Calculated properties

We ran r2SCAN meta-GGA on Ru-99 Mossbauer data on Ru3NiHf4 (Pmmm, No. 47) and found that its mean isomer shift δ with respect to metallic ruthenium is -0.03 mm/s. We ran r2SCAN meta-GGA on Ru-99 Mossbauer data on Ru6TaTi5 (Immm, No. 71) and found that its mean isomer shift δ with respect to metallic ruthenium is 0.02 mm/s. We ran r2SCAN meta-GGA on Ru-99 Mossbauer data on Al3Ru4B2 (P4/mmm, No. 123) and found that its mean isomer shift δ with respect to metallic ruthenium is -0.37 mm/s. We ran r2SCAN meta-GGA on Ru-99 Mossbauer data on ZnRu5Nb2B2 (P4/mbm, No. 127) and found that its mean isomer shift δ with respect to metallic ruthenium is -0.20 mm/s. We ran r2SCAN meta-GGA on the 99Ru Mössbauer spectrum of Ru3AuAl4 (Pmmm) and found that its mean isomer shift δ with respect to metallic ruthenium is -0.49 mm/s. When Ru-99 Mossbauer data on Ru3NbTa2 (P4/mmm, No. 123) is calculated with r2SCAN meta-GGA, the mean isomer shift δ with respect to metallic ruthenium is 0.00 mm/s.